Simulation summary

[r2SCAN] Au3SnBi in P21/c: electronic DOS at the Fermi energy = 0.37 per eV per atom
[r2SCAN] cubic AlTaMn2 in Fm-3m: average partial charge on manganese by Bader partitioning = -0.46 e, average partial charge on tantalum by Bader partitioning = 0.30 e, average partial charge on aluminum by Bader partitioning = 0.63 e
[r2SCAN] monoclinic Ta4Ti4Ba3O21 in C2/c: electron effective mass along the c axis = 0.63 m_e, electron effective mass me* along the a direction = 0.98 m_e, electron mass parallel to the b-axis = 0.98 m_e
[r2SCAN+U+rVV10] Rb2ZnMnCl6 in Fm-3m: effective mass of electrons = 0.35 m_e
[r2SCAN+rVV10] monoclinic C18H8O2S2 in P21/c: electron effective mass at 21° from the normal to the bc plane = 0.56 m_e, electron effective mass at 3° from [10−1] = 2.1 m_e, electron mass parallel to the b-axis = 8.5 m_e
[r2SCAN] Na6B2AsP3 in R3: effective mass of electrons = 0.53 m_e
[MACE-MPA-0 (machine-learned potential)] monoclinic PtSiS3 in C2/m (remark: doubtful: it includes the strain energy of another functional's geometry): formation energy per atom = -0.5 eV per atom
[r2SCAN] LaCu2F6 in C2/m: average volume per atom = 15 Å³/atom